| compound | symmetry | method | reflectance (450 nm) [%] | reflectance (550 nm) [%] | reflectance (633 nm) [%] | reflectance (650 nm) [%] |
|---|---|---|---|---|---|---|
| CuIr₂Hf | No. 123 | r²SCAN | 54 | 55 | 56 | 57 |
| Pb₂Lu | No. 139 | r²SCAN | 66 | 72 | 73 | 73 |
| RhTmB₄ | No. 55 | r²SCAN | 43 | 41 | 42 | 42 |
| Ga₃Au₆La₂ | No. 167 | r²SCAN | 50 | 56 | 57 | 57 |
| Cu5Zn | C2/m | r²SCAN | 58 | 70 | 87 | 90 |
| Zn₈RhMg₃ | No. 160 | r²SCAN | 66 | 67 | 68 | 68 |
| MnP-type RhSb | - | r²SCAN | 44 | 51 | 52 | 52 |
| Y₆C₂OS₃ | No. 12 | r²SCAN | 25 | 24 | 17 | 14 |